Computed values

- Al5 Rh1 Zr1 (P4/mmm), Rh_Zr (q = 0), 28-atom host supercell, chemical potentials taken from the elemental phases: HSE06 hybrid DFT (remark: doubtful: it includes the strain energy of another functional's geometry) ΔEf 0.76 eV
- In2 O3 (P6_3/mmc): r2SCAN meta-GGA E_hull 95 meV atom⁻¹, cohesive energy 4.42 eV atom⁻¹, crystallographic density Dx 6.87 g/cm³; vs measured: In2 O3 (Ia-3): cohesive energy = 4.46 eV per atom (heats of formation); In2 O3 (bcc, Ia-3): density = 7.18 g/cm³